crystal, symmetry, method, remark, result
CsGeBi, "P6_3mc, no. 186", SCAN, -, unit-cell volume 232.2 Å³; number of formula units Z 2
CuCr2O4, "Imma, no. 74", DFT-PBE, -, unit-cell volume (28 atoms) 289.4 Å³; volume per atom 10.33 Å³
GdGe39SbTe8Se31, "P1, no. 1", DFT-r2SCAN, -, unit-cell volume 2073 Å³; number of atoms in the cell 80
BeZn5S5Te, "P3m1, no. 156", DFT-PBE, -, unit-cell volume 247.3 Å³; number of formula units Z 1
matlockite-type BaFI, "P4/nmm, no. 129", DFT (LDA), -, unit-cell volume 160.3 Å³; number of atoms in the cell 6
Lu4CuIn3, "P4/mmm, no. 123", PET-OMat-S (machine-learned potential), -, unit-cell volume (8 atoms) 190.0 Å³; volume per atom 23.75 Å³
Cu2GaAlTe4, "I-4, no. 82", HSE06+D3, -, unit-cell volume 420.3 Å³; number of formula units Z 2
MoSeTe, "P3m1, no. 156", PBE+D3(BJ), -, unit-cell volume (12 atoms) 260.8 Å³
NaAgF2, "R-3m, no. 166", DFT-r2SCAN, -, unit-cell volume (hexagonal axes) 159.8 Å³; number of formula units Z 3
V4TiC5, "R-3m, no. 166", DFT-r2SCAN, -, unit-cell volume (hexagonal axes) 273.7 Å³; number of formula units Z 3
Ba3RhC3N3, "P6_3/m, no. 176", DFT-PBEsol, -, unit-cell volume 418.5 Å³; number of formula units Z 2
Ti2CGe MAX phase, P63/mmc, DFT-r2SCAN, -, unit-cell volume 106.3 Å³; number of formula units Z 2; volume per atom 13.29 Å³
K2CN2, "C2/m, no. 12", PET-MAD-S 1.6 (machine-learned potential), -, unit-cell volume (10 atoms) 179.2 Å³
VC, "P-6m2, no. 187", DFT-PBEsol, -, unit-cell volume (Z = 1) 18.09 Å³; volume per atom 9.046 Å³
Zr2CN, P4/mmm, DFT-PBEsol, -, unit-cell volume (4 atoms) 49.02 Å³
LiTcGa2, "Fm-3m, no. 225", DFT-r2SCAN, -, unit-cell volume 221.4 Å³; number of atoms in the cell 16; volume per atom 13.84 Å³
Ag2TiWO6, "R3, no. 146", DFT-PBEsol, -, unit-cell volume (hexagonal axes) 378.2 Å³; number of formula units Z 3
Rb6BaCa4Zr3O14, "C2, no. 5", DFT-r2SCAN, -, unit-cell volume (56 atoms) 907.2 Å³; volume per atom 16.20 Å³
Ti3PtO, Pm-3m, DFT-PBEsol, -, unit-cell volume (5 atoms) 66.12 Å³
MgAg5, "P-62m, no. 189", DFT-HSE06, -, unit-cell volume 107.1 Å³; number of atoms in the cell 6
InW2N5, "P4_2/mnm, no. 136", DFT-r2SCAN, -, unit-cell volume 235.2 Å³; number of atoms in the cell 16
Al2ZrN2, "C2/m, no. 12", HSE06+D3(BJ), -, unit-cell volume (10 atoms) 111.4 Å³
Sn3Se4, "Pbam, no. 55", HISS, doubtful: it relaxed to a cell whose proportions differ from the given one's by over 8%, unit-cell volume (14 atoms) 416.9 Å³; volume per atom 29.78 Å³
Fe2CoNi3O8, "R-3m, no. 166", DFT-PBEsol, doubtful, "unit-cell volume (hexagonal axes, 42 atoms) 401.0 Å³"